DFT results

Within r²SCAN+SOC, NiAs-type TiSe [P63/mmc] is found to have a cell volume V of 68.58 Å³ and a number of atoms in the cell of 4.

Within DFT (r2SCAN), Heusler Pd2MnGe [Fm-3m] is found to have a cell volume V (16 atoms) of 237.1 Å³ and a volume per atom of 14.82 Å³.

Within r²SCAN+SOC, YCu5Te [P4/mmm] is found to have a cell volume V of 122.3 Å³ and a number of atoms in the cell of 7.

CdCu4S5 [R3m] was studied in PW91, where its cell volume V (hexagonal axes) equals 578.0 Å³ and its number of atoms in the cell equals 30.

hexagonal GeSb2Te4 [R-3m] was studied in r²SCAN+rVV10, where its cell volume V (hexagonal axes, Z = 3) equals 650.2 Å³.

NbCu [P63/mmc] was studied in DFT (r2SCAN), where its cell volume V (Z = 2) equals 65.87 Å³.

Within r²SCAN+rVV10, Cs3SbSe3 [P213] is found to have a cell volume V (28 atoms) of 1172 Å³ and a volume per atom of 41.84 Å³.

PtPdSe4 [C2/m] was studied in DFT-LDA, where its cell volume V equals 234.0 Å³ and its number of formula units Z equals 2.

Within DFT (PBEsol), Cu4ZnAl [C2/m] is found to have a cell volume V (12 atoms) of 145.3 Å³ and a volume per atom of 12.11 Å³.

B2NSb [C2/m] was studied in rVV10, where its cell volume V equals 213.5 Å³ and its number of atoms in the cell equals 16.

Within DFT (r2SCAN), Zr5Ga2C3 [R-3m] is found to have a cell volume V (hexagonal axes) of 487.2 Å³ and a number of formula units Z of 3.

Within MACE-MPA-0 (machine-learned potential), ordered K0.5Li0.5O4I [R-3m] is found to have a cell volume V (hexagonal axes, 36 atoms) of 638.8 Å³ and a volume per atom of 17.74 Å³.